| Crystal | Space group | Theory | Remark | Result |
|---|---|---|---|---|
| Mg-Y compound MgY2 | I4/mmm | r2SCAN meta-GGA | - | unit-cell volume (6 atoms) 178.2 Å³ |
| Ti-Cu-Ga compound Ti2Cu3Ga | Cmmm | HSE06 hybrid DFT | doubtful | volume of the conventional unit cell (Z = 2) 171.2 Å³ |